First-principles data

| compound | symmetry | functional | result |
|---|---|---|---|
| CoPt(001) on top of V2B3(010) | - | r2SCAN+rVV10 | work of interfacial separation 4.76 J/m2; minimum interfacial distance 2.43 Å; Φ(CoPt) − Φ(V2B3) 1.10 eV |
| Ca2In2O5 | #62 | r²SCAN | slope of Eg versus pressure 19.6 meV/GPa; calculated bandgap volume deformation potential αV -2.09 eV; calculated change in the smallest direct energy gap per unit volumetric strain -2.09 eV; hydrostatic bulk modulus 106 GPa |
| K3O8V3 | #164 | r2SCAN+DMFT on the frontier bands at 600 K, paramagnetic | paramagnetic band gap from DMFT on the frontier bands 1.62 eV; long-lived μ_loc (DMFT, frontier bands) 2 μ_B |
| OPU | #129 | SevenNet-l3i5 (machine-learned potential) | formation enthalpy -1.81 eV per atom |